Calculated properties

lithium beryllium silicate in No. 82, temperature: 300; hybrid DFT (HSE06); c-axis lattice thermal conductivity at 300 K from the Boltzmann transport equation with HSE06: 30.56 W/(m K)